{"compound": "kesterite-type Cu2ZnSiTe4", "method": "HSEsol", "magnetic moment [μB per formula unit]": 0.00}
{"compound": "NiMn3Te4", "space_group": "C2/m", "method": "DFT-LDA", "remark": "another spin order may be lower", "total magnetic moment per formula unit [Bohr magnetons]": 3.00}
{"compound": "ZnBe3WN4", "space_group": "#160", "method": "r2SCAN meta-GGA", "total spin moment per formula unit [μB]": 0.00}
{"compound": "Co12Ni8B6Sb3", "space_group": "#225", "method": "DFT (PBE)", "remark": "another spin order may be lower", "magnetic moment [μB/formula unit]": 13.57}
{"compound": "K3TaSe4", "space_group": "#40", "method": "r2SCAN+rVV10", "net moment [μB/formula unit]": 0.00}
{"compound": "dolomite-type BaSn(BO3)2", "method": "r2SCAN+rVV10", "total magnetic moment per formula unit [μB]": 0.00}
{"compound": "LiLuO2", "space_group": "#166", "method": "HSE06 hybrid DFT", "magnetic moment [μB per formula unit]": 0.00}
{"compound": "AgCuAl2Se4", "space_group": "#82", "method": "r2SCAN meta-GGA", "magnetic moment per formula unit [μB]": 0.00}
{"compound": "Mg36Hf4BiN3", "space_group": "#164", "method": "r2SCAN meta-GGA", "net magnetic moment [μB per formula unit]": 0.00}
{"compound": "MnP2", "space_group": "#58", "method": "r2SCAN meta-GGA", "total spin moment [μB per formula unit]": 0.00}
{"compound": "TaV3O8", "space_group": "#38", "method": "r2SCAN meta-GGA", "remark": "another spin order may be lower", "net moment [μB/formula unit]": 4.00}
{"compound": "Ca4GaBi", "space_group": "C2/c", "method": "r2SCAN meta-GGA", "magnetic moment [μB/formula unit]": 1.00}